Mo3CoP4 in P63/mmc by r2SCAN+rVV10 → net magnetic moment per formula unit 0.00 μB
NdNi2Sb2 in I4/mmm by r²SCAN (remark: 4f moments left out) → net magnetic moment per formula unit 0.00 μB
VOF3 in Pmm2 by r2SCAN+D4 → net magnetic moment per formula unit 0.00 μB
LaGaAl in I41md by r²SCAN → net magnetic moment per formula unit 0.00 μB
CoGe in Pm-3m by r²SCAN → net magnetic moment per formula unit 0.92 μB
AgMn2InTe4 in I-42m by mBJ → net magnetic moment per formula unit 0.00 μB
Bi2RuCoO6 in P4/mmm by GGA-PBEsol (remark: another spin order may be lower) → net magnetic moment per formula unit 2.91 μB
BaAl2O4 in R-3m by r2SCANh → net magnetic moment per formula unit 0.00 μB
Mg2SnF6 in P-31m by r²SCAN → net magnetic moment per formula unit 0.00 μB
ScBC in P-6m2 by r2SCAN+rVV10 → net magnetic moment per formula unit 0.00 μB
Zr3Nb4N8 in Cm by r²SCAN → net magnetic moment per formula unit 0.00 μB
L12 LuPt3 in Pm-3m by vdW-DF2 → net magnetic moment per formula unit 0.00 μB
FeCoNi2 in Pmmm by GGA-PBEsol (remark: another spin order may be lower) → net magnetic moment per formula unit 5.55 μB
CuV(PO4)2 in P21/m by r2SCAN+U → net magnetic moment per formula unit 0.00 μB
YHfFe4 in F-43m by WC → net magnetic moment per formula unit 5.88 μB
W3Al in Pm-3n by r²SCAN → net magnetic moment per formula unit 0.00 μB
CaFe2B6 in Immm by r²SCAN → net magnetic moment per formula unit 0.00 μB
Nb3CrC4 in Pm-3m by GGA-PBEsol (remark: another spin order may be lower) → net magnetic moment per formula unit 2.05 μB
CuZr3Te6 in C2/m by GGA-PBEsol → net magnetic moment per formula unit 0.00 μB
Ba4CrCuF12 in C2/m by HSE12s (remark: another spin order may be lower) → net magnetic moment per formula unit 3.00 μB
NbFe2Au7 in P4/mmm by r²SCAN (remark: the magnetic order is undecided) → net magnetic moment per formula unit 6.61 μB
CoCu3 in R-3m by r²SCAN (remark: the magnetic order is undecided) → net magnetic moment per formula unit 0.00 μB
MgFePd6 in Cmcm by GGA-PBEsol (remark: another spin order may be lower) → net magnetic moment per formula unit 4.39 μB
Sb3AsO6 in P213 by HSE → net magnetic moment per formula unit 0.00 μB
TaMoCo3Cu in R3m by WC (remark: doubtful: the result may owe much to the strain of another method's geometry; another spin order may be lower) → net magnetic moment per formula unit 3.46 μB
Ac2CoInO6 in R-3 by r2SCAN+U → net magnetic moment per formula unit 0.00 μB
Ni7PtSi8 in P-1 by GGA-PBEsol → net magnetic moment per formula unit 0.00 μB
MnCoPdNi in Pmm2 by GGA-PBEsol (remark: another spin order may be lower) → net magnetic moment per formula unit 6.19 μB
MoRe2PtC2 in P-6m2 by r²SCAN → net magnetic moment per formula unit 0.00 μB
TiTeI in P21/m by r2SCAN+rVV10 (remark: the magnetic order is undecided) → net magnetic moment per formula unit 1.00 μB
half-Heusler LiZnP by HSEsol → net magnetic moment per formula unit 0.00 μB
LiGa2AsS2 in I-4m2 by r²SCAN → net magnetic moment per formula unit 0.00 μB